Calculated properties

When orthorhombic AgInSbSe₄ (Imma, #74) is calculated with r2SCAN+rVV10, the formation energy relative to the convex hull is 38 meV/atom, the energy of cohesion is 3.13 eV/atom, the DOS at the Fermi level is 0.36 per eV per atom, the Sommerfeld parameter γ from the bare DOS at EF is 5.95 mJ/(mol K²), the D_calc is 5.97 g/cm³ and the heat of formation with spin-orbit effects included is -0.347 eV/atom.

We ran r2SCAN on amorphous Fe–Zr–B alloy (80 at.% Fe, 5 at.% Zr and 15 at.% B) (remark: a learned potential made the glass) and found that its vibrational entropy at 300 K is 3.15 k_B per atom and its zero-point vibrational energy is 45.6 meV/atom.

When La6NiSn2 (Fm-3m) is calculated with r2SCAN, the formation energy relative to the convex hull is 60 meV/atom, the energy of cohesion is 4.38 eV/atom, the DOS at the Fermi level is 0.87 per eV per atom, the Sommerfeld parameter γ from the bare DOS at EF is 18.36 mJ/(mol K²), the D_calc is 6.72 g/cm³ and the heat of formation with spin-orbit effects included is -0.513 eV/atom.

When tetragonal Mg₂Rh₅AuB₂ (P4/mbm, #127) is calculated with r2SCAN, the formation energy relative to the convex hull is 0.0 meV/atom, the energy of cohesion is 5.12 eV/atom, the DOS at the Fermi level is 0.40 per eV per atom, the Sommerfeld parameter γ from the bare DOS at EF is 9.4 mJ/(mol K²), the D_calc is 9.68 g/cm³ and the heat of formation with spin-orbit effects included is -0.483 eV/atom.

We ran r2SCAN on La2Ni3As (Fmmm) and found that its formation energy relative to the convex hull is 145 meV/atom, its energy of cohesion is 4.76 eV/atom, its DOS at the Fermi level is 0.52 per eV per atom, its Sommerfeld parameter γ from the bare DOS at EF is 7.32 mJ/(mol K²) and its D_calc is 7.32 g/cm³.

When rock-salt TiN (Fm-3m) is calculated with r2SCAN, the formation energy relative to the convex hull is 0.0 meV/atom, the energy of cohesion is 6.68 eV/atom, the DOS at the Fermi level is 0.41 per eV per atom, the Sommerfeld parameter γ from the bare DOS at EF is 1.92 mJ/(mol K²) and the D_calc is 5.42 g/cm³. Experiment gives TiN (Fm-3m) a cohesive energy of 6.63 eV per atom (cubic, atomization energy from thermochemical data at 298 K), a Sommerfeld coefficient of 2.5 mJ/(mol K²) (low-temperature specific heat) and a density of 5.4 g/cm³ (face-centred cubic, 298 K).

We ran r2SCAN+U on cubic Be₃Mn₄Si₃O₁₂Se (P4̄3n, #218) and found that its constant-volume heat capacity at 50 K is 53 J/(mol K), its constant-volume heat capacity at 100 K is 150 J/(mol K), its constant-volume heat capacity at 200 K is 285 J/(mol K), its constant-volume heat capacity at 298 K is 375 J/(mol K), its constant-volume heat capacity at 600 K is 501 J/(mol K) and its constant-volume heat capacity at 1000 K is 545 J/(mol K).

We ran r2SCAN on Hf3N2 (R3m) and found that its formation energy relative to the convex hull is 107 meV/atom, its energy of cohesion is 7.23 eV/atom, its DOS at the Fermi level is 0.48 per eV per atom, its Sommerfeld parameter γ from the bare DOS at EF is 5.65 mJ/(mol K²), its D_calc is 13.46 g/cm³ and its heat of formation with spin-orbit effects included is -1.503 eV/atom.

We ran r2SCAN on tetragonal Ti₃Cu₄Zn (P4/mmm, #123) and found that its formation energy relative to the convex hull is 65 meV/atom, its energy of cohesion is 3.99 eV/atom, its DOS at the Fermi level is 0.75 per eV per atom, its Sommerfeld parameter γ from the bare DOS at EF is 14.16 mJ/(mol K²) and its D_calc is 6.97 g/cm³.

We ran r2SCAN on monoclinic Sc₄Sb₂AsP (P2/m, #10) and found that its formation energy relative to the convex hull is 29 meV/atom, its energy of cohesion is 4.78 eV/atom, its DOS at the Fermi level is 0.16 per eV per atom, its Sommerfeld parameter γ from the bare DOS at EF is 2.96 mJ/(mol K²), its D_calc is 4.91 g/cm³ and its heat of formation with spin-orbit effects included is -1.354 eV/atom.

When RbLiF2 (C2/c) is calculated with r2SCAN, the constant-volume heat capacity at 50 K is 26.8 J/(mol K), the constant-volume heat capacity at 100 K is 50.4 J/(mol K), the constant-volume heat capacity at 200 K is 74.4 J/(mol K), the constant-volume heat capacity at 298 K is 85.2 J/(mol K), the constant-volume heat capacity at 600 K is 95.6 J/(mol K) and the constant-volume heat capacity at 1000 K is 98.0 J/(mol K).

We ran harmonic phonons (r2SCAN, with PBEsol+U's Born charges) on orthorhombic RuTa₂O₇F (Cmmm, #65) and found that its upper-to-lower edge frequency ratio of the lowest phonon band gap (r2SCAN, 1 if no gap) is 1, its E_ZPE (r2SCAN) is 70.3 meV/atom, its entropy of lattice vibrations at 298 K at the r2SCAN level is 204 J/(mol K) and its lattice specific heat at 298 K in the harmonic approximation (r2SCAN) is 205 J/(mol K).

We ran PBEsol+DMFT on the (010) surface of Pt6Ni5Si (Cmmm) (5.8 Å film) and found that its linear specific heat coefficient γ is 149.6 mJ/(mol K²).

When La4Rh2Ga (Cc) is calculated with r2SCAN, the formation energy relative to the convex hull is 30 meV/atom, the energy of cohesion is 4.87 eV/atom, the DOS at the Fermi level is 0.82 per eV per atom, the Sommerfeld parameter γ from the bare DOS at EF is 13.44 mJ/(mol K²) and the D_calc is 7.24 g/cm³.

We ran PBEsol+DMFT on hexagonal PdNiP (P6̄2m, #189) and found that its linear specific heat coefficient γ is 5.007 mJ/(mol K²).

When orthorhombic Sm₁₁Ni₄In₉ (Cmmm, #65) is calculated with r2SCAN, the DOS at the Fermi level is 0.54 per eV per atom, the Sommerfeld parameter γ from the bare DOS at EF is 30.5 mJ/(mol K²) and the D_calc is 8.17 g/cm³.